{"compound": "AlGeBr₅", "space_group": "Cc, monoclinic", "method": "r²SCAN+rVV10", "electric field gradient (EFG) V_zz at aluminum nuclei [×10²¹ V/m²]": -1.25, "(V_xx − V_yy)/V_zz at the Al site": 0.70, "magnitude of C_Q(Al) [MHz]": 4.45, "highest ν_NQR(Al) [MHz]": 1.24, "electric field gradient (EFG) V_zz at germanium nuclei [×10²¹ V/m²]": -19.8, "(V_xx − V_yy)/V_zz at the Ge site": 0.06}